crystal & space group & system & method & computed electronic band gap [eV] \\
\hline
Rh1 Ti1 Zn1 (11-20) surface & P-3m1, trigonal & 8.7 Å thick film & optPBE-vdW & 0.00 \\